| Compound | Space group | System | Method | Remark | Result |
|---|---|---|---|---|---|
| Co2Ag2F7 | I41/amd, tetragonal | - | r²SCAN+U | - | plasma frequency 0.66 eV; rms Fermi velocity 0.71 ×10⁵ m/s; resistivity times mean free path 89.5 ×10⁻¹⁶ Ω m²; lowest plasma frequency 0.56 eV; highest plasma frequency 0.71 eV; resistivity times mean free path along best axis 81.9 ×10⁻¹⁶ Ω m² |
| HZO | Pc, monoclinic | La_Hf–Sc_Hf center, an ordered alloy | PBE0 | the host may rearrange around La_Hf–Sc_Hf(+1); the host may rearrange around La_Hf–Sc_Hf(0) | transition level above valence band (+1/0) 0.90 eV |
| cubic NbN(100)/LiCl(100) junction | - | - | r²SCAN+rVV10 | - | shortest distance across 2.03 Å; interface dipole -0.157 eV |
| InZnAg2Ca | Imm2, orthorhombic | - | r2SCAN | - | plasma frequency 5.99 eV; rms Fermi velocity 8.75 ×10⁵ m/s; resistivity times mean free path 12.6 ×10⁻¹⁶ Ω m²; lowest plasma frequency 5.86 eV; highest plasma frequency 6.17 eV; resistivity times mean free path along best axis 11.7 ×10⁻¹⁶ Ω m² |